First-principles data

Calculations on InGaTeS$_2$ [Cmc2$_1$] with a learned potential, harmonic, at constant volume, without any electrons' part, on a structure that the potential relaxed and DFT didn't yield a MLIP harmonic C$_V$(298 K) of 115.5 J/(mol K).
Calculations on Ti$_{24}$Ta$_2$O$_{53}$ [C2] with a learned potential, harmonic, at constant volume, without any electrons' part, on a structure that the potential relaxed and DFT didn't yield a MLIP harmonic C$_V$(298 K) of 1430 J/(mol K).
Calculations on Ba$_3$Zn$_3$N$_4$ [C2] with PET-MAD, harmonic, at constant volume, on a structure that the potential relaxed and DFT didn't yield a MLIP harmonic C$_V$(298 K) of 214 J/(mol K).
Calculations on Zn2AuSbO6 [Pbam] with PET-MAD, harmonic, at constant volume, on a structure that the potential relaxed and DFT didn't yield a MLIP harmonic C$_V$(298 K) of 191 J/(mol K).
With PET-MAD, harmonic, at constant volume, on a structure that the potential relaxed and DFT didn't, we obtain for CaZrSe$_3$ (calcium zirconium selenide) [P2/m] a MLIP harmonic C$_V$(298 K) of 119.0 J/(mol K).
Calculations on CuSc$_2$O$_4$ [P4/ncc] with PET-OMat, harmonic, at constant volume, on a structure that the potential relaxed and DFT didn't yield a MLIP harmonic C$_V$(298 K) of 138.6 J/(mol K).
Calculations on Sn3Se5 [C2/m] with PET-MAD, harmonic, at constant volume, on a structure that the potential relaxed and DFT didn't yield a MLIP harmonic C$_V$(298 K) of 192.0 J/(mol K).
With a learned potential, harmonic, at constant volume, without any electrons' part, on a structure that the potential relaxed and DFT didn't, we obtain for NaGdGeO$_4$ [Pnma] a MLIP harmonic C$_V$(298 K) of 135.1 J/(mol K).
Calculations on Ba$_3$LaFeTi$_3$O$_{12}$ [R3m] with a learned potential, harmonic, at constant volume, on a structure that the potential relaxed and DFT didn't yield a MLIP harmonic C$_V$(298 K) of 402 J/(mol K).
Calculations on Sc$_2$GaN$_3$ [Imm2] with PET-MAD, harmonic, at constant volume, on a structure that the potential relaxed and DFT didn't yield a MLIP harmonic C$_V$(298 K) of 111.0 J/(mol K).
When Fe2O3 (R-3c) is measured, the heat capacity is 103.9 J/(mol K) (298.15 K). Calculations on Fe2O3 [C2/m] with a learned potential, harmonic, at constant volume, without any electrons' part, on a structure that the potential relaxed and DFT didn't yield a MLIP harmonic C$_V$(298 K) of 94.5 J/(mol K).
With a learned potential, harmonic, at constant volume, without any electrons' part, on a structure that the potential relaxed and DFT didn't, we obtain for Sc4GaS3 [P63/mmc] (element: Ga, at: M) a MLIP harmonic C$_V$(298 K) of 178.4 J/(mol K).